First-principles data

At the r2SCAN level, MgGeAs2 (magnesium germanium arsenide) (#122) shows a mean linear thermal expansion at 300 K of 5.6 ppm/K, a mean linear thermal expansion from 300 to 1000 K of 6.2 ppm/K, a fully quasi harmonic thermal expansion at 300 K of 5.7 ppm/K, a mean Gruneisen parameter at 300 K of 0.63, a thermal pressure at 300 K of 0.97 MPa/K and a zero point swelling of 0.42 % of volume. According to HSE06, CsCuAs (C2/m) (-1% biaxial strain in the (100) plane) (remark: doubtful: the k-mesh, or the interpolation on it, may be too coarse) has an energy relative to the unstrained cell of 1.352 meV/atom and a mean in-plane stress, positive in tension of -0.658 GPa. According to r2SCAN+rVV10, C16H8S3 (#31) has an elastic constant (C44) of 7.3 GPa, an elastic constant (C55) of 1.9 GPa and an elastic constant (C66) of 9.3 GPa. At the PET-OMat-S+D3(BJ) (machine-learned potential) level, hcp Ar (P63/mmc) (at 4 GPa) shows a lowest optical phonon at the zone centre (negative if imaginary) of 62.63 cm⁻¹. According to r2SCAN+U+rVV10 and HSE06, InCrSnF6 (#156) has an electronic permittivity of 3.27, a refractive index of 1.81, a birefringence of 0.082, a reflectance below the gap of 0.083, an electronic polarisability of 14.3 Å³ per formula unit and a highest polar longitudinal frequency of 591 cm-1. At the MACE-MPA-0 (machine-learned potential) level, Y6NbSe12 (#148) shows a volume of 27.1 Å³/atom. According to r2SCAN, Ti4V2In3C3 (#15) has a mean Bader charge (Ti) of 1.47 e, a mean Bader charge (V) of 1.19 e, a mean Bader charge (In) of -0.73 e and a mean Bader charge (C) of -2.03 e. According to r2SCAN, KRaGdWO6 (#216) has a magnetisation of 0.54 T.